Mn2Ni4Zn3 (space group C2/m), (001) surface, 7.4 Å film; PBEsol; net magnetization 0.80 μB/atom
Cu2Sc3Y2 (space group C2/m); r2SCAN; net magnetization 0.00 μB/atom
Os2Ta (space group Cmcm); r2SCAN; net magnetization 0.00 μB/atom
CoCuF4 (space group I4/mcm); r2SCAN+U; net magnetization 0.33 μB/atom
MgBe2F6 (space group P43212); HSE06; net magnetization 0.00 μB/atom
C16H14CuI2N2O5 (space group P-1); r2SCAN+rVV10; net magnetization 0.03 μB/atom
MgO16Pb15 (space group Cm); HSE06+D3; net magnetization 0.00 μB/atom
Au2PdSr6 (space group Pnnm); r2SCAN; net magnetization 0.00 μB/atom